Calculated properties

According to r2SCAN, Au$_3$BaCa$_2$ (space group Cmmm, #65) has a formation energy of -0.76 eV/atom.
According to vdW-DF2, TiSiO4 (space group Cmmm) (remark: doubtful: it includes the strain energy of another functional's geometry) has a formation energy of -2.92 eV/atom.
At the r2SCAN level, AuPdPt$_2$Sc$_4$ (space group R$\bar{3}$m, #166) shows a formation energy of -1.10 eV/atom.
According to r2SCAN+rVV10, CdCl2-type Br$_2$Cd (space group R$\bar{3}$m, #166) has a formation energy of -1.05 eV/atom. Experimentally, it has a formation enthalpy of -314 kJ/mol (298 K).
At the PET-MAD-S 1.6 (machine-learned potential) level, AgAuCaGeTe$_4$ (space group I$\bar{4}$, #82) shows a formation energy of -0.41 eV/atom.
According to PBEsol, AgCa$_2$Cu$_3$P$_4$ (space group P$\bar{4}$m2, #115) has a formation energy of -0.55 eV/atom.
At the r2SCAN level, AlBa$_2$Si$_2$Sr (space group Ibam, #72) shows a formation energy of -0.38 eV/atom.
According to PBEsol, Mo$_3$N$_5$Nb$_2$ (space group P$\bar{6}$m2, #187) has a formation energy of -0.82 eV/atom.
According to r2SCAN+rVV10, Co(IO$_3$)$_2$·4H$_2$O (space group P2$_1$/c, #14) has a formation energy of -0.86 eV/atom. Experimentally, Co(IO3)2(H2O)4 (phase not stated) has a formation enthalpy of -1682 kJ/mol (298 K).
At the r2SCAN+U level, MnO$_5$PbPu (space group C2/c, #15) shows a formation energy of -2.23 eV/atom.
At the r2SCAN+rVV10 level, Cl$_8$HgI$_2$ (space group C2/c, #15) shows a formation energy of -0.46 eV/atom.
At the HSE06 level, AlGaO$_8$PtTl$_6$ (space group F$\bar{4}$3m, #216) (remark: doubtful: it includes the strain energy of another functional's geometry) shows a formation energy of -1.15 eV/atom.
According to r2SCAN, BaNa$_2$O (space group I4/mmm, #139) has a formation energy of -1.33 eV/atom.
According to r2SCAN, Ge$_{32}$NbSi$_{31}$ (space group P$\bar{4}$3m, #215) has a formation energy of 0.06 eV/atom.
According to r2SCAN, CaDyN$_2$NbO$_4$Ti (space group Pc, #7) has a formation energy of -2.78 eV/atom.
At the PBE level, In$_2$MgS$_4$ (space group Imma, #74) shows a formation energy of -0.83 eV/atom.
According to r2SCAN, Au$_3$S$_4$Zr (space group P$\bar{4}$3m, #215) has a formation energy of -0.47 eV/atom.
At the PBEsol level, KMg4Sb3 (space group R-3m) shows a formation energy of -0.45 eV/atom.
At the r2SCAN level, BN$_2$Sc (space group I$\bar{4}$2d, #122) shows a formation energy of -1.28 eV/atom.
At the PBEsol level, CdCu$_2$SeSnTe$_3$ (space group Cm, #8) shows a formation energy of -0.20 eV/atom.
At the revPBE level, 1T-NiTe$_2$ shows a formation energy of -0.20 eV/atom. Experiment gives it a formation enthalpy of -0.304 eV/atom (298 K).
At the r2SCAN+rVV10 level, Na2YGaCl6 (space group R3) shows a formation energy of -2.08 eV/atom.
According to r2SCAN, Rb5NaS2Te (space group P4/mmm) has a formation energy of -1.14 eV/atom.
According to N12, Au$_2$CuNi$_3$Sn$_6$ (space group P$\bar{3}$1m, #162) (remark: doubtful: it includes the strain energy of another functional's geometry) has a formation energy of -0.25 eV/atom.
According to rev-vdW-DF2, B$_4$Li$_2$O$_7$ (space group I4$_1$cd, #110) has a formation energy of -2.54 eV/atom. As measured, it has a formation enthalpy of -804 kcal/mol (298 K).
At the r2SCAN level, Au$_2$CaSiTe$_4$ (space group I$\bar{4}$2m, #121) shows a formation energy of -0.42 eV/atom.
At the HSE06 level, Cu$_4$Sc$_3$Ti (space group P4/mmm, #123) (remark: doubtful: it includes the strain energy of another functional's geometry) shows a formation energy of -0.20 eV/atom.
At the PET-OMAD-S (machine-learned potential) level, Ga$_2$In$_5$N$_7$ (space group I$\bar{4}$m2, #119) shows a formation energy of -0.14 eV/atom.
At the r2SCAN level, Mn3TiN3 (space group P4/mmm) shows a formation energy of -0.94 eV/atom.
At the r2SCAN level, SbTa$_7$ (space group F4$_1$32, #210) shows a formation energy of -0.12 eV/atom.
At the PBEsol level, I$_2$Pb$_3$Se$_2$ (space group C2/m, #12) shows a formation energy of -0.64 eV/atom.
According to r2SCAN, O$_{18}$Sr$_5$V$_6$ (space group Cmmm, #65) has a formation energy of -2.94 eV/atom.